Mn on Zn's site in ZnBeGe2N4 (I-4) (in equilibrium with the phases into which the crystal would decompose) was studied in r2SCAN with HSE06 band edges, where its charge-state -1 formation energy (EF at the VB maximum) equals 4.87 eV.
S vacancy in Cu2CdGeSe2S2 (C2) (in the growth that favours it most) was studied in r2SCAN with HSE06 band edges (remark: further charges may be stable), where its charge-state 0 formation energy (EF at the VB maximum) equals 1.34 eV.
The point defect F_Se in tetragonal ordered ZnSe0.2S0.8 (I-4m2) (in the growth that favours it most) was studied in r2SCAN with HSE06 band edges, where its charge-state +1 formation energy (EF at the VB maximum) equals -0.61 eV and its charge-state -1 formation energy (EF at the VB maximum) equals 3.69 eV.
Mg on In's site in InF3 (R-3c) (in the growth that favours it most) was studied in r2SCAN with HSE06 band edges (remark: further charges may be stable), where its charge-state -1 formation energy (EF at the VB maximum) equals 3.94 eV.